First-principles data

formula & symmetry & system & method & defect formation energy E^f for a mid-gap Fermi level [eV] \\
\hline
Sr$_3$B$_6$O$_{11}$F$_2$ & P2$_1$ & O$_\text{i}$, defect formation energy minimized over growth conditions & r2SCAN with HSE06 band edges & 0.78 \\